Computed values

According to r2SCAN, Mg14InAl (P4/mmm) has a convex hull distance ΔE$_{hull}$ of 18 meV atom⁻¹, a cohesive energy of 1.88 eV per atom, a N(E$_{F}$) of 0.40 per eV per atom, a band-structure Sommerfeld coefficient γ$_{band}$ of 15.0 mJ/(mol K²) and a density ρ of 2.27 g cm⁻³.

At the r2SCAN+rVV10 level, RbTl$_{2}$IrBr$_{8}$ (No. 10) shows a convex hull distance ΔE$_{hull}$ of 71 meV atom⁻¹, a cohesive energy of 2.85 eV per atom, a N(E$_{F}$) of 0.48 per eV per atom, a band-structure Sommerfeld coefficient γ$_{band}$ of 13.7 mJ/(mol K²), a density ρ of 5.81 g cm⁻³ and a formation enthalpy with spin-orbit coupling of -0.752 eV per atom.

At the r2SCAN level, LaPdZn$_{2}$Ga (No. 44) shows a convex hull distance ΔE$_{hull}$ of 61 meV atom⁻¹, a cohesive energy of 3.36 eV per atom, a N(E$_{F}$) of 0.54 per eV per atom, a band-structure Sommerfeld coefficient γ$_{band}$ of 6.40 mJ/(mol K²) and a density ρ of 7.60 g cm⁻³.

According to r2SCAN, GdRu$_{2}$Al$_{10}$ (No. 63) has a convex hull distance ΔE$_{hull}$ of 0.0 meV atom⁻¹, a cohesive energy of 4.60 eV per atom, a N(E$_{F}$) of 0.23 per eV per atom, a band-structure Sommerfeld coefficient γ$_{band}$ of 7.2 mJ/(mol K²) and a density ρ of 4.98 g cm⁻³.

At the r2SCAN level, ThCoSiC (No. 129) shows a convex hull distance ΔE$_{hull}$ of 0.0 meV atom⁻¹, a cohesive energy of 6.36 eV per atom, a N(E$_{F}$) of 0.42 per eV per atom, a band-structure Sommerfeld coefficient γ$_{band}$ of 3.92 mJ/(mol K²), a density ρ of 9.04 g cm⁻³ and a formation enthalpy with spin-orbit coupling of -0.623 eV per atom.

At the r2SCAN level, YMg6Hf (Cmmm) shows a convex hull distance ΔE$_{hull}$ of 94 meV atom⁻¹, a cohesive energy of 2.55 eV per atom, a N(E$_{F}$) of 0.43 per eV per atom, a band-structure Sommerfeld coefficient γ$_{band}$ of 8.00 mJ/(mol K²), a density ρ of 3.68 g cm⁻³ and a formation enthalpy with spin-orbit coupling of 0.041 eV per atom.

At the r2SCAN level, MnPt9Ge2 (P4/mmm) shows a convex hull distance ΔE$_{hull}$ of 65 meV atom⁻¹, a cohesive energy of 5.50 eV per atom, a N(E$_{F}$) of 0.57 per eV per atom, a band-structure Sommerfeld coefficient γ$_{band}$ of 16.1 mJ/(mol K²), a density ρ of 17.89 g cm⁻³ and a formation enthalpy with spin-orbit coupling of -0.299 eV per atom.

According to r2SCAN, Ta6NbAl (Cmmm) has a convex hull distance ΔE$_{hull}$ of 61 meV atom⁻¹, a cohesive energy of 7.29 eV per atom, a N(E$_{F}$) of 1.02 per eV per atom, a band-structure Sommerfeld coefficient γ$_{band}$ of 19.20 mJ/(mol K²), a density ρ of 14.15 g cm⁻³ and a formation enthalpy with spin-orbit coupling of -0.072 eV per atom.